Computed values

FeNi$_5$Al$_6$ (Cmmm) | r²SCAN | V$_{zz}$ at the Fe nucleus -0.34 ×10²¹ V/m² | Fe quadrupolar asymmetry parameter η$_Q$ 0.29
Li$_2$AgTcF$_8$ (Cmmm) | r²SCAN | V$_{zz}$ at the Tc nucleus -6.74 ×10²¹ V/m² | Tc quadrupolar asymmetry parameter η$_Q$ 0.42 | size of the Tc NMR quadrupolar coupling C$_Q$ 21.0 MHz | highest pure quadrupole resonance frequency of technetium 3.45 MHz